crystal & space group & case & method & remark & result & measured \\
\hline
C$_{12}$H$_{16}$N$_4$NiO$_4$S & C2/c, #15 & - & r²SCAN+rVV10 & - & bulk elastic modulus 18 GPa & - \\
Rh$_3$Sn$_2$Sb$_2$ & P2$_1$/c, #14 & - & r2SCAN & - & ħω_p 2.74 eV; rms band velocity at the Fermi level 3.56 ×10⁵ m/s; electrical resistivity times electron MFP 26.2 ×10⁻¹⁶ Ω m²; ω$_p$,min 2.08 eV; maximum plasma frequency 3.27 eV; best-axis ρλ 20.4 ×10⁻¹⁶ Ω m² & - \\
Mg$_6$Ir$_2$Zn & P4$_2$/mnm, #136 & - & r2SCAN & - & unscreened Drude plasma energy 3.87 eV; smallest principal value of unscreened ħω_p 3.40 eV; energy of the lowest-lying plasmon 14.77 eV; localised surface plasmon Q factor (−ε$_1$/ε$_2$) for 633 nm light 0.35; solar absorptance of an opaque sample 36 %; luminous transmittance T$_{lum}$ for a 10 nm thin film 29 % & - \\
Sr$_2$Au$_2$In$_3$ & C2/m, #12 & - & r2SCAN & - & hyperbolic window width 0.00 eV; interband ε$_2$ averaged over 800–2500 nm 44 & - \\
VCoGe & P4/nmm & - & r2SCAN & - & electronic density of states near the Fermi level (within about 0.2 eV) 0.278 states/eV per atom & - \\
IrO$_3$ & Cmcm, #63 & - & r²SCAN+rVV10 & - & crystal density 8.48 g/cm3; cohesive energy 4.52 eV/atom; DOS at E$_F$ 0.551 per eV per atom & - \\
LaZr$_2$Ag & P4mm, #99 & - & r2SCAN & - & R(450 nm) 56 %; R(550 nm) 64 %; R(633 nm) 62 %; R(650 nm) 63 % & - \\
C$_8$H$_7$ClO$_3$ & P2$_1$, #4 & - & r²SCAN+rVV10 & - & hole mass along the a-axis 3.1 mₑ & - \\
Sr$_2$BiTaO$_6$ & C2/m, #12 & - & HLE17 & - & hole eff. mass (directional harmonic avg.) 0.562 mₑ & - \\
HfS$_2$(0001) (P$\bar{3}$m1)/ZrO$_2$(111) (Fm$\bar{3}$m), coincidence cell 2 & - & - & r²SCAN+rVV10 & - & work per unit area to separate the interface into two free surfaces 0.305 J/m²; closest atomic contact across the interface 2.92 Å; interface dipole potential step ΔV 0.0225 eV & - \\
MgAl$_5$O$_7$N & R3m, #160 & - & HSE06 & - & theoretical energy band gap 5.8 eV & - \\
Zr$_2$TeS$_3$ & C2/m, #12 & - & r²SCAN+rVV10 & - & first-neighbor distance r(Zr–S) 2.53 Å; first-neighbor distance r(Zr–Te) 2.91 Å & - \\
Al0.3125Ga0.6875N/GaN on In0.3125Al0.6875N(0001) & - & - & HSE06 + SOC & - & conduction band offset E$_c$(second layer) − E$_c$(first layer) -0.336 eV; theoretical bandgap of the first layer 3.489 eV; theoretical bandgap of the second layer 2.978 eV & - \\
SrMgAl$_4$ & P6/mmm, #191 & (10$\bar{1}$0) facet, 16.1-Å-thick slab & HLE17 & - & vacuum work function 4.7 eV & - \\
MgCu$_{2}$SiTe$_{4}$ & I$\bar{4}$2m & evaluated at temperature T = 300 K & r²SCAN+rVV10 & - & lattice contribution to the thermal conductivity parallel to a 6.5 W/m·K; LTC along the b-axis 6.5 W/m·K; κ$_{ph}$ ∥ c 5.2 W/m·K & - \\
NaCl-type GaTe & - & - & HSE06 & - & theoretical energy band gap 0.0 eV & GaTe (monoclinic, C2/m): band gap = 1.7 eV \\
K$_3$Pr$_2$PmO$_6$ & C2/m, #12 & - & r2SCAN & - & density of states effective mass for electrons 1.5 mₑ; effective conduction band density of states (300 K) 4.7e+19 per cm³; energy separation to the next conduction band 0.65 eV; hole effective mass 3.4 mₑ; effective hole mass for density of states calculations 7.2 mₑ; N$_v$ at 300 K 4.9e+20 per cm³ & - \\
Ta$_2$NbSi$_6$ & C222, #21 & - & r2SCAN & - & interband imaginary permittivity ε″ at 0.5 eV 40; interband imaginary permittivity ε″ at 0.75 eV 12; interband imaginary permittivity ε″ at 1 eV 9.5; interband imaginary permittivity ε″ at 1.25 eV 13; interband imaginary permittivity ε″ at 1.5 eV 18; interband imaginary permittivity ε″ at 2 eV 15 & - \\
SrHI & P4/nmm, #129 & - & diffusion Monte Carlo on cohesion (with LDA's fixed nodes, against r²SCAN+rVV10) & - & DMC correction to the cohesive energy -0.12 eV/atom & - \\
Ba$_2$YScS$_5$ & Cmc2$_1$, #36 & positive charge carriers (holes) & r²SCAN + SOC & - & Seebeck coefficient at 600 K and a carrier concentration of 1e+18 cm⁻³ 593 μV K⁻¹; Seebeck coefficient at 600 K and a carrier concentration of 1e+19 cm⁻³ 396 μV K⁻¹; Seebeck coefficient at 600 K and a carrier concentration of 1e+20 cm⁻³ 210 μV K⁻¹; Seebeck coefficient at 600 K and a carrier concentration of 1e+21 cm⁻³ 80 μV K⁻¹ & - \\
Na$_2$MnGeS$_4$ & I$\bar{4}$, #82 & (101) facet & r2SCAN & perhaps lowered by a distortion & surface energy per unit area 0.5 J/m² & - \\
HgZn$_4$Se$_2$Te$_3$ & R3m, #160 & -1.2% uniaxial strain parallel to [11$\bar{2}$0] & r2SCAN & without LO-TO splitting & highest optical phonon frequency at Γ 219 cm^-1 & - \\
VRhPt & Cmcm, #63 & - & r2SCAN & - & interband ε$_2$ averaged over 800–2500 nm 51 & - \\
CdI2-type HfSe$_2$ & - & (Hf_Se + Se_Hf) defect complex, charge: 0 & r²SCAN+rVV10 & ends as another defect, in which an exchanged atom lies far from the site that it was given & energy cost of swapping two nearby atoms 9.02 eV & - \\